DFT results

## Ba4SrInAl5 (P-6m2)
r2SCAN results
volume-specific absorption cross-section σ_abs/V of a small sphere in H₂O (400–700 nm): 18 μm²/μm³
volume-specific absorption cross-section σ_abs/V of a small sphere in H₂O (700–1350 nm): 7.0 μm²/μm³

## V₂FeS₄ (C2/m, monoclinic)
r2SCAN results
calculated density: 4.08 g/cm³
decomposition energy (negative if stable): 26 meV/atom
cohesive energy E_c: 4.72 eV/atom
density of states at the Fermi level: 0.12 per eV per atom

## χ-phase Re₂₄Mo₅
r2SCAN results
R at λ = 450 nm: 58 %
R at λ = 550 nm: 61 %
R at λ = 633 nm: 63 %
R at λ = 650 nm: 63 %

## RaB₆ (Pm-3m, cubic)
r2SCAN results
V/N: 11.5 Å³/atom